Simulation summary

With r2SCAN+U, we obtain for Cu4Pr4O11 (No. 10) an energy above competing phases of 49 meV/atom. With r2SCAN, we obtain for PtAlSi (F-43m) an energy above competing phases of -34 meV/atom and a cohesive energy of 5.45 eV/atom. With r2SCAN, we obtain for Cu3Ir7Ta30 (No. 47) (remark: with spin-orbit coupling) an energy above competing phases of 41 meV/atom. Calculations on TiB (Pnma) with r2SCAN yield an energy above competing phases of -19 meV/atom and a states at Fermi level of 0.45 per eV per atom. Calculations on In4C4PH12ClF12 (No. 8) with r2SCAN yield an energy above competing phases of 37 meV/atom. With r2SCAN+rVV10, we obtain for MoSi2O7 (P21) an energy above competing phases of 20 meV/atom and a cohesive energy of 6.21 eV/atom.